## NiPd5 [Cmmm]
r²SCAN results
unit cell volume: 172.2 Å³
number of formula units Z: 2

## InBi [I4/m]
r2SCAN+rVV10 results
unit cell volume (Z = 8): 475.0 Å³
volume per atom: 29.69 Å³

## MoWC2 [R-3m]
r²SCAN results
cell volume (hexagonal axes): 125.1 Å³
number of formula units Z: 3

## BaAg2TiS4 [I222]
r2SCAN+rVV10 results
volume of the unit cell (16 atoms): 377.6 Å³
volume per atom: 23.60 Å³